formula, symmetry, functional, result
NiRbCl3, "P63/mmc, hexagonal", r2SCAN+U, lattice vibrational free energy at 50 K 26 meV/atom; lattice vibrational free energy at 100 K 20 meV/atom; lattice vibrational free energy at 200 K -4 meV/atom; lattice vibrational free energy at 298 K -39 meV/atom; lattice vibrational free energy at 600 K -191 meV/atom; lattice vibrational free energy at 1000 K -451 meV/atom
KAlC2O6, "R-3, rhombohedral", DFT-r2SCAN, lattice vibrational free energy at 50 K 110 meV/atom; lattice vibrational free energy at 100 K 109 meV/atom; lattice vibrational free energy at 200 K 102 meV/atom; lattice vibrational free energy at 298 K 90 meV/atom; lattice vibrational free energy at 600 K 23 meV/atom; lattice vibrational free energy at 1000 K -114 meV/atom
Ba3SbBO3, "P63/mmc, hexagonal", r2SCAN+rVV10, lattice vibrational free energy at 50 K 57 meV/atom; lattice vibrational free energy at 100 K 53 meV/atom; lattice vibrational free energy at 200 K 34 meV/atom; lattice vibrational free energy at 298 K 6 meV/atom; lattice vibrational free energy at 600 K -118 meV/atom; lattice vibrational free energy at 1000 K -336 meV/atom
Ca2SrBa3Te6, "C2/m, monoclinic", r2SCAN+rVV10, lattice vibrational free energy at 50 K 17 meV/atom; lattice vibrational free energy at 100 K 9 meV/atom; lattice vibrational free energy at 200 K -21 meV/atom; lattice vibrational free energy at 298 K -63 meV/atom; lattice vibrational free energy at 600 K -236 meV/atom; lattice vibrational free energy at 1000 K -527 meV/atom
TeS, P212121, r2SCAN+rVV10, lattice vibrational free energy at 50 K 27 meV/atom; lattice vibrational free energy at 100 K 19 meV/atom; lattice vibrational free energy at 298 K -45 meV/atom; lattice vibrational free energy at 600 K -204 meV/atom; lattice vibrational free energy at 1000 K -473 meV/atom
NiScSi, "Pnma, orthorhombic", DFT-r2SCAN, lattice vibrational free energy at 50 K 43 meV/atom; lattice vibrational free energy at 100 K 41 meV/atom; lattice vibrational free energy at 200 K 29 meV/atom; lattice vibrational free energy at 298 K 6 meV/atom; lattice vibrational free energy at 600 K -102 meV/atom; lattice vibrational free energy at 1000 K -305 meV/atom
Ir2CaO6, "Pnma, orthorhombic", DFT-r2SCAN, lattice vibrational free energy at 50 K 67 meV/atom; lattice vibrational free energy at 100 K 66 meV/atom; lattice vibrational free energy at 200 K 58 meV/atom; lattice vibrational free energy at 298 K 42 meV/atom; lattice vibrational free energy at 600 K -41 meV/atom; lattice vibrational free energy at 1000 K -206 meV/atom
YAlTiO5, Pbam, DFT-r2SCAN, lattice vibrational free energy at 50 K 77 meV/atom; lattice vibrational free energy at 100 K 76 meV/atom; lattice vibrational free energy at 200 K 70 meV/atom; lattice vibrational free energy at 298 K 58 meV/atom; lattice vibrational free energy at 600 K -14 meV/atom; lattice vibrational free energy at 1000 K -164 meV/atom